DFT results

r²SCAN predicts that HoIr (space group Pm-3m, no. 221) has a spectral reflectance R(λ) at 450 nm of 29 %, a spectral reflectance R(λ) at 550 nm of 59 %, a spectral reflectance R(λ) at 633 nm of 67 % and a spectral reflectance R(λ) at 650 nm of 68 %.
r2SCAN+rVV10 predicts that Ag2AuSbSe4 (space group I-4) has a spectral reflectance R(λ) at 450 nm of 37 %, a spectral reflectance R(λ) at 550 nm of 31 %, a spectral reflectance R(λ) at 633 nm of 26 % and a spectral reflectance R(λ) at 650 nm of 25 %.
r2SCAN+rVV10 predicts that Ag2SbCl8 (space group C2/m) has a spectral reflectance R(λ) at 450 nm of 11 %, a spectral reflectance R(λ) at 550 nm of 19 %, a spectral reflectance R(λ) at 633 nm of 26 % and a spectral reflectance R(λ) at 650 nm of 26 %.
r²SCAN gives Zr2Ir12Si7 (space group P-3) a spectral reflectance R(λ) at 450 nm of 50 %, a spectral reflectance R(λ) at 550 nm of 52 %, a spectral reflectance R(λ) at 633 nm of 53 % and a spectral reflectance R(λ) at 650 nm of 54 %.
r2SCAN+rVV10 gives In8Bi3 (space group C2/m, no. 12) a spectral reflectance R(λ) at 450 nm of 81 %, a spectral reflectance R(λ) at 550 nm of 79 %, a spectral reflectance R(λ) at 633 nm of 79 % and a spectral reflectance R(λ) at 650 nm of 79 %.
r²SCAN predicts that LiPtBi2 (space group P-3m1, no. 164) has a spectral reflectance R(λ) at 450 nm of 60 %, a spectral reflectance R(λ) at 550 nm of 66 %, a spectral reflectance R(λ) at 633 nm of 65 % and a spectral reflectance R(λ) at 650 nm of 64 %.
r²SCAN gives ScHf2AuN (space group P4/mmm, no. 123) a spectral reflectance R(λ) at 450 nm of 54 %, a spectral reflectance R(λ) at 550 nm of 51 %, a spectral reflectance R(λ) at 633 nm of 46 % and a spectral reflectance R(λ) at 650 nm of 45 %.
r2SCAN+rVV10 predicts that Ba2Sc2Sb2S (space group I4/mmm) has a spectral reflectance R(λ) at 450 nm of 34 %, a spectral reflectance R(λ) at 550 nm of 33 %, a spectral reflectance R(λ) at 633 nm of 34 % and a spectral reflectance R(λ) at 650 nm of 33 %.
r²SCAN gives Ba2Pd4InSn (space group P-3m1, no. 164) a spectral reflectance R(λ) at 450 nm of 43 %, a spectral reflectance R(λ) at 550 nm of 44 %, a spectral reflectance R(λ) at 633 nm of 48 % and a spectral reflectance R(λ) at 650 nm of 50 %.
r²SCAN predicts that Y3RhIr2In2Sn (space group Amm2, no. 38) has a spectral reflectance R(λ) at 450 nm of 51 %, a spectral reflectance R(λ) at 550 nm of 47 %, a spectral reflectance R(λ) at 633 nm of 43 % and a spectral reflectance R(λ) at 650 nm of 46 %.
r²SCAN gives Ni5IrZn4 (space group P4/mmm) a spectral reflectance R(λ) at 450 nm of 54 %, a spectral reflectance R(λ) at 550 nm of 63 %, a spectral reflectance R(λ) at 633 nm of 64 % and a spectral reflectance R(λ) at 650 nm of 64 %.
r²SCAN gives Rh3PdGa4 (space group Pmmm) a spectral reflectance R(λ) at 450 nm of 43 %, a spectral reflectance R(λ) at 550 nm of 44 %, a spectral reflectance R(λ) at 633 nm of 47 % and a spectral reflectance R(λ) at 650 nm of 48 %.
r²SCAN predicts that SrCaB12 (space group Fm-3m, no. 225) has a spectral reflectance R(λ) at 450 nm of 34 %, a spectral reflectance R(λ) at 550 nm of 31 %, a spectral reflectance R(λ) at 633 nm of 28 % and a spectral reflectance R(λ) at 650 nm of 28 %.
r²SCAN predicts that Ba2RhPdIn4 (space group Amm2, no. 38) has a spectral reflectance R(λ) at 450 nm of 48 %, a spectral reflectance R(λ) at 550 nm of 48 %, a spectral reflectance R(λ) at 633 nm of 51 % and a spectral reflectance R(λ) at 650 nm of 51 %.
r²SCAN predicts that Y3Ni4 (space group Cmcm, no. 63) has a spectral reflectance R(λ) at 450 nm of 54 %, a spectral reflectance R(λ) at 550 nm of 57 %, a spectral reflectance R(λ) at 633 nm of 58 % and a spectral reflectance R(λ) at 650 nm of 58 %.
r²SCAN predicts that W2MoAl (space group Ama2, no. 40) has a spectral reflectance R(λ) at 450 nm of 55 %, a spectral reflectance R(λ) at 550 nm of 58 %, a spectral reflectance R(λ) at 633 nm of 57 % and a spectral reflectance R(λ) at 650 nm of 57 %.
r2SCAN+rVV10 gives Sr2SbO2Te2 (space group C2/m, no. 12) a spectral reflectance R(λ) at 450 nm of 24 %, a spectral reflectance R(λ) at 550 nm of 25 %, a spectral reflectance R(λ) at 633 nm of 31 % and a spectral reflectance R(λ) at 650 nm of 31 %.
r²SCAN gives Ba2MgAg3As4 (space group P-4m2) a spectral reflectance R(λ) at 450 nm of 37 %, a spectral reflectance R(λ) at 550 nm of 36 %, a spectral reflectance R(λ) at 633 nm of 31 % and a spectral reflectance R(λ) at 650 nm of 29 %.
r²SCAN gives HfMnSi (space group P-62m, no. 189) a spectral reflectance R(λ) at 450 nm of 43 %, a spectral reflectance R(λ) at 550 nm of 53 %, a spectral reflectance R(λ) at 633 nm of 53 % and a spectral reflectance R(λ) at 650 nm of 54 %.
r²SCAN gives Ti4CN (space group P2/m, no. 10) a spectral reflectance R(λ) at 450 nm of 41 %, a spectral reflectance R(λ) at 550 nm of 45 %, a spectral reflectance R(λ) at 633 nm of 47 % and a spectral reflectance R(λ) at 650 nm of 47 %.
r²SCAN gives Pt3Ga2Sn (space group P2_1/m, no. 11) a spectral reflectance R(λ) at 450 nm of 49 %, a spectral reflectance R(λ) at 550 nm of 50 %, a spectral reflectance R(λ) at 633 nm of 52 % and a spectral reflectance R(λ) at 650 nm of 53 %.
r²SCAN gives ScIr4B (space group P6/mmm, no. 191) a spectral reflectance R(λ) at 450 nm of 56 %, a spectral reflectance R(λ) at 550 nm of 63 %, a spectral reflectance R(λ) at 633 nm of 65 % and a spectral reflectance R(λ) at 650 nm of 65 %.
r²SCAN predicts that Ba2PdPtAu6 (space group C2/m, no. 12) has a spectral reflectance R(λ) at 450 nm of 52 %, a spectral reflectance R(λ) at 550 nm of 50 %, a spectral reflectance R(λ) at 633 nm of 48 % and a spectral reflectance R(λ) at 650 nm of 49 %.
r²SCAN gives CoMn2S4 (space group Fd-3m) a spectral reflectance R(λ) at 450 nm of 33 %, a spectral reflectance R(λ) at 550 nm of 33 %, a spectral reflectance R(λ) at 633 nm of 27 % and a spectral reflectance R(λ) at 650 nm of 26 %.
r²SCAN gives Nd3Co13B2 (space group P6/mmm, no. 191) a spectral reflectance R(λ) at 450 nm of 57 %, a spectral reflectance R(λ) at 550 nm of 57 %, a spectral reflectance R(λ) at 633 nm of 60 % and a spectral reflectance R(λ) at 650 nm of 60 %.
r²SCAN gives Cu2IrS4 (space group Imma) a spectral reflectance R(λ) at 450 nm of 33 %, a spectral reflectance R(λ) at 550 nm of 30 %, a spectral reflectance R(λ) at 633 nm of 30 % and a spectral reflectance R(λ) at 650 nm of 32 %.
r²SCAN predicts that Gd3Ag2Al7 (space group R-3m) has a spectral reflectance R(λ) at 450 nm of 56 %, a spectral reflectance R(λ) at 550 nm of 56 %, a spectral reflectance R(λ) at 633 nm of 56 % and a spectral reflectance R(λ) at 650 nm of 56 %.
r²SCAN gives ZrAu6Zn (space group C2/m, no. 12) a spectral reflectance R(λ) at 450 nm of 57 %, a spectral reflectance R(λ) at 550 nm of 56 %, a spectral reflectance R(λ) at 633 nm of 59 % and a spectral reflectance R(λ) at 650 nm of 59 %.
r²SCAN gives Hf4Zn3Ga (space group Pmm2, no. 25) a spectral reflectance R(λ) at 450 nm of 38 %, a spectral reflectance R(λ) at 550 nm of 42 %, a spectral reflectance R(λ) at 633 nm of 48 % and a spectral reflectance R(λ) at 650 nm of 50 %.
r²SCAN gives Ta4AlC2P (space group P-6m2, no. 187) a spectral reflectance R(λ) at 450 nm of 48 %, a spectral reflectance R(λ) at 550 nm of 46 %, a spectral reflectance R(λ) at 633 nm of 48 % and a spectral reflectance R(λ) at 650 nm of 48 %.
r²SCAN predicts that MnRuRhSi (space group F-43m, no. 216) has a spectral reflectance R(λ) at 450 nm of 48 %, a spectral reflectance R(λ) at 550 nm of 47 %, a spectral reflectance R(λ) at 633 nm of 51 % and a spectral reflectance R(λ) at 650 nm of 52 %.
r²SCAN predicts that Mg2NiPdGa4 (space group Amm2) has a spectral reflectance R(λ) at 450 nm of 56 %, a spectral reflectance R(λ) at 550 nm of 54 %, a spectral reflectance R(λ) at 633 nm of 58 % and a spectral reflectance R(λ) at 650 nm of 60 %.